Computed values

Q: What does r2SCAN give for beta-dimolybdenum nitride?
A: The unit cell volume (12 atoms) is 144.1 Å³.

Task: estimate the PBEsol result for CuSn2As3 (Cc).
Answer: unit cell volume (24 atoms) 606.3 Å³

Task: estimate the r2SCAN result for intermetallic LiSc5Al2 (P4/mmm).
Answer: unit cell volume (8 atoms) 169.0 Å³

Task: estimate the r2SCAN result for UWC2 (Pnma).
Answer: unit cell volume (Z = 4) 203.2 Å³

Q: What does r²SCAN+rVV10 give for 2H-MoTe2 (P63/mmc)?
A: The unit cell volume (6 atoms) is 154.7 Å³ and the volume per atom is 25.78 Å³.

Task: estimate the r²SCAN+SOC result for intermetallic Ba2Y2Li3Ag (I4mm).
Answer: unit cell volume 501.3 Å³ and number of atoms in the cell 16

Task: estimate the N12 result for K4Cu4SeS3 (Imm2).
Answer: unit cell volume 526.1 Å³ and number of formula units Z 2

Task: estimate the r2SCAN result for intermetallic HfZnAl2 (P4_2/mmc).
Answer: unit cell volume (Z = 2) 130.6 Å³ and volume per atom 16.33 Å³

Q: What does r²SCAN+D3(BJ) give for Bi2InSbTe6 (Cm)?
A: The unit cell volume is 673.5 Å³ and the number of atoms in the cell is 20.

Q: What does PBEsol give for B2 RuGa?
A: The unit cell volume (Z = 1) is 26.75 Å³ and the volume per atom is 13.38 Å³.

Q: What does SevenNet-0 (machine-learned potential) give for intermetallic Ir3Al (P-3m1)?
A: The unit cell volume (Z = 1) is 57.53 Å³ and the volume per atom is 14.38 Å³.

Q: What does r²SCAN0 give for alpha-BeCl2 (Ibam)?
A: The unit cell volume is 284.8 Å³ and the number of formula units Z is 4.

Task: estimate the PET-OMAD-S (machine-learned potential) result for Hf4NbW3C6 (P1).
Answer: unit cell volume (14 atoms) 177.2 Å³

Task: estimate the rVV10 result for molysite (ferric chloride) (remark: not the ground state).
Answer: unit cell volume (hexagonal axes, Z = 6) 556.8 Å³

Q: What does HSE06+D3 give for HfZr2S6 (hafnium zirconium sulfide) (R-3)?
A: The unit cell volume (hexagonal axes) is 623.2 Å³ and the number of formula units Z is 3.

Q: What does vdW-DF-C09 give for NaLuPo2 (R-3m)?
A: The unit cell volume (hexagonal axes, Z = 3) is 383.5 Å³.